DFT results

Ru2NbLi in Fm-3m, #225, (331) surface plane | DFT (r2SCAN) | work function 3.96 eV
Tl2AgI3 in R-3 | hybrid DFT (HSE06) | high-frequency dielectric constant 6.10 | RI 2.47 | birefringence 0.026 | normal-incidence reflectivity from ε∞ 0.179 | clamped-ion polarisability 31.0 Å³ per formula unit
K2NiF4-type Ca2SiO4 in I4/mmm, holes | HSE06+SOC | thermoelectric power at 900 K and a carrier density of 1e+18 cm⁻³ 785 μV K⁻¹ | thermoelectric power at 900 K and a carrier density of 1e+19 cm⁻³ 587 μV K⁻¹ | thermoelectric power at 900 K and a carrier density of 1e+20 cm⁻³ 390 μV K⁻¹ | thermoelectric power at 900 K and a carrier density of 1e+21 cm⁻³ 201 μV K⁻¹
TeO3 in R-3c, Nb on Te's site | r2SCAN with HSE06 band edges | zero-phonon transition energy for electron capture by the q = 0 defect 1.75 eV | Franck-Condon shift dFC for capture of an electron by a center of charge 0 1.06 eV | average vibrational quantum for electron capture by a centre of charge 0 56 meV | Huang–Rhys factor S (lower bound, electron capture, q = 0) 19.0 | classical energy barrier to non-radiative electron capture by the defect in charge state 0 0.11 eV | luminescence peak if a centre of charge 0 captures an electron radiatively 0.69 eV